DFT results

MACE-MPA-0 (machine-learned potential) run on HfPbGeSiO₈ (space group P2, monoclinic) finished: unit cell volume = 130.9 Å³, number of formula units Z = 1
DFT-PBE run on SnGeO4 (space group Pmn21) finished: unit cell volume = 133.9 Å³, number of formula units Z = 2, volume per atom = 11.16 Å³